r2SCAN meta-GGA predicts that Y4CTeSe2 in P2/m has a spectral position of the reflectivity minimum of 450 nm and a reflectivity at the bottom of the spectral dip of 22 %.

optB88-vdW gives AsI3 in R-3, no. 148 (remark: it relaxed far from the starting structure) a formation energy of -0.19 eV atom⁻¹. In the lab, AsI3 (R-3) shows a formation enthalpy of -13.6 kcal/mol (298 K).

r2SCAN+U predicts that Mn4O7F in P2_1, no. 4 has a volume magnetization μ0M of 1.32 T and a spin polarization at EF of 100 %.

r2SCAN meta-GGA predicts that LiHfRh4Ga2 in P4/mmm, no. 123 has a net spin moment of 0.00 μ_B/atom.

HSE06+SOC gives holes in α-Li7VN4 a peak thermoelectric power factor per relaxation time at 300 K of 4.9 ×10¹⁰ W/(m K² s), a peak thermoelectric power factor per relaxation time at 600 K of 13 ×10¹⁰ W/(m K² s) and a peak thermoelectric power factor per relaxation time at 900 K of 26 ×10¹⁰ W/(m K² s).

r2SCAN+D4 gives CuAlP2S6 in P2_1/c, no. 14 a formation energy of -0.55 eV atom⁻¹.

r2SCAN meta-GGA predicts that Na3MnRh3S8 in R-3m, no. 166 has a shortest Mn–S bond length of 2.38 Å, a shortest Rh–S bond length of 2.38 Å and a shortest Na–S bond length of 2.85 Å.

r2SCAN meta-GGA gives NbPd2Cu in I4/mmm a modulus of elasticity in shear of 69.1 GPa, a Young's modulus of 186 GPa, a Poisson ratio (ν) of 0.35, a density ρ of 10.5 g/cm³ and a bulk modulus of elasticity of 204 GPa.

a dielectric-dependent hybrid+SOC predicts that the LaxBi1−xLuO3 (x = 0.5)/BiYO3 heterojunction, coherently strained to (001)-oriented La0.5Bi0.5LuO3 (remark: this method failed a lab check: barrier for electrons) has a conduction band discontinuity ΔEc (positive if higher in the second layer) of -0.157 eV.

r2SCAN meta-GGA gives Ir2PtCuAl8 in P422, no. 89 a density of electronic states g(E) within roughly 0.4 eV on either side of the Fermi level of 0.386 states/eV per atom.

r2SCAN meta-GGA predicts that Zn2Ga3Al in Cmmm has a DOS(EF) of 0.39 per eV per atom.

HSE06 hybrid DFT gives Ga2CrMoO6 in C2/c, no. 15 an optical dielectric constant of 4.20, a refraction index of 2.05, an optical birefringence of 0.135, an optical reflectivity at photon energies below Eg of 0.118 and an electronic contribution to the polarizability of 13.9 Å³ per formula unit.

r2SCAN+rVV10 gives Rb2Ba6Sb5HO in I4/mcm, no. 140 a √⟨u²⟩ per Cartesian component for Rb at 298 K of 0.158 Å, a √⟨u²⟩ per Cartesian component for Ba at 298 K of 0.123 Å, a √⟨u²⟩ per Cartesian component for Sb at 298 K of 0.122 Å, a √⟨u²⟩ per Cartesian component for O at 298 K of 0.122 Å and a √⟨u²⟩ per Cartesian component for H at 298 K of 0.231 Å.

r2SCAN meta-GGA gives T′-Pr2CuO4 a formation energy of -2.78 eV atom⁻¹.

r2SCAN meta-GGA gives Sc2IrZn in P4/mmm, no. 123 a Re εr at 633 nm wavelength of -3.5 and an Im(ε) at 633 nm of 16.

r2SCAN meta-GGA predicts that Cs3As5O9 in P31m, no. 157 has an average atomic basin volume of cesium from Bader analysis of 38.2 Å^3, an average atomic basin volume of arsenic from Bader analysis of 20.0 Å^3 and an average atomic basin volume of oxygen from Bader analysis of 17.6 Å^3.

r2SCAN+rVV10 with HSE06 band edges predicts that a silicon-for-phosphorus substitution (SiP) in ordered Sr0.5Ca0.5P in P-62m, no. 189 (2e site at (0, 0, 0.19), most favorable growth conditions for the defect) has an energy of formation for net charge +2 with the electron chemical potential at the VBM of 2.62 eV, an energy of formation for net charge +1 with the electron chemical potential at the VBM of 2.12 eV, an energy of formation for net charge 0 with the electron chemical potential at the VBM of 2.32 eV and an energy of formation for net charge -1 with the electron chemical potential at the VBM of 2.93 eV.

r2SCAN meta-GGA gives Zr6CuIn2 in P-62m, no. 189 a DOS(EF) of 1.04 per eV per atom.

r2SCAN meta-GGA predicts that Nb4AgGaC2 in P-6m2, no. 187 has a free-carrier plasma frequency of 3.60 eV, an rms Fermi velocity ⟨v_F²⟩^(1/2) of 3.96 ×10⁵ m/s, a ρ0 × λ of 16.3 ×10⁻¹⁶ Ω m², an ωp,min of 1.75 eV, a max. plasma freq. of 4.22 eV and a ρ × λ (best axis) of 11.9 ×10⁻¹⁶ Ω m².

r2SCAN+rVV10 predicts that La6SbS5 in C2/m, no. 12 has a C46 of 28.5 GPa.

HSE06 hybrid DFT predicts that Zr4TeO11 in P-1 has a net spin moment of 0.00 μ_B/atom.

r2SCAN with HSE06 band edges predicts that a magnesium-for-sodium substitution (MgNa) in NaPbB5O9 in P2_1/c, no. 14 (remark: further charges may be stable) has a ZPL energy for hole capture by the 0 charge state of 4.19 eV, a relaxation energy for hole capture in charge state 0 of 1.54 eV, a mean phonon energy of the q → q + 1 hole-capture transition with q = 0 of 54 meV, a classical NMP hole-capture barrier (initial charge state 0) of 1.14 eV, an emission peak energy for radiative hole capture in charge state 0 of 2.65 eV and a free-to-bound emission linewidth at 300 K (hole capture in charge state 0) of 0.77 eV.

GGA-PBEsol predicts that KH in R3m, no. 160 has a softest optical mode frequency at q = 0 (negative if unstable) of 72.13 cm-1, a direction-averaged optical dielectric constant of 2.856, a long-wavelength index of refraction (isotropic average) of 1.690 and a Δn (ne − no) of 0.003. As measured, KH (cubic, Fm-3m) has a refractive index of 1.453 (at 589 nm).

r2SCAN+SOC gives PaOBr3 in C2/m, no. 12 an intrinsic thermopower along the most conductive direction at 900 K of 730 μV/K, an undoped Seebeck coefficient along the second-best conducting direction at 900 K of 1064 μV/K and an intrinsic thermopower along the third most conductive direction at 900 K of 1151 μV/K.

r2SCAN meta-GGA predicts that AgAuZn4 in F-43m has a CIE L* of 87, a CIELAB a* of -2, a yellowness (b*) of -3 and a C* of 4.

r2SCAN meta-GGA gives Hf2IrGe in P2_1/m, no. 11 an avg. Im ε_inter for λ from 800 to 2500 nm of 26.

HSE06 hybrid DFT predicts that Ti vacancy in half-Heusler TiPtGe in F-43m has an E(2+/+) - E_VBM of 0.33 eV, an E_CBM - E(2+/+) of 1.30 eV, an E(+/0) - E_VBM of 0.47 eV, a donor ionization energy (+/0) of 1.16 eV, an acceptor ionization energy (0/−) of 0.51 eV and an E_CBM - E(0/−) of 1.11 eV.

HSE06+SOC gives holes in Ba3Bi2TeO9 in P-3c1, no. 165 a Seebeck coefficient α for a doping density of 1e+18/cm³ at 300 K of 641 μV/K, a Seebeck coefficient α for a doping density of 1e+19/cm³ at 300 K of 442 μV/K, a Seebeck coefficient α for a doping density of 1e+20/cm³ at 300 K of 244 μV/K and a Seebeck coefficient α for a doping density of 1e+21/cm³ at 300 K of 51 μV/K.

r2SCAN+rVV10 gives NdSb2 in Cmce, no. 64 a density ρ of 7.34 g/cm³, a formation energy ΔEcp relative to the most competing phases of 2 meV/atom and a DOS(EF) of 0.25 per eV per atom.

r2SCAN with HSE06 band edges predicts that crystalline Ru3Zr on amorphous ZrO2 with 7 O/nm² between them (remark: a learned potential made the glass; doubtful) has a p-type barrier height of 3.534 eV.

r2SCAN meta-GGA predicts that AgMgAsO4 in I-4, no. 82 (300 K) has a third-order force as a percentage of the second-order force for classical thermal displacements of 17, a 100 × τ_4ph⁻¹/τ_total⁻¹ for heat-carrying modes of 21 and a coherence contribution to lattice thermal conductivity in percent of 12.

HSE06 hybrid DFT gives Ga2NSb in Cm a calculated Eg of 0.00 eV.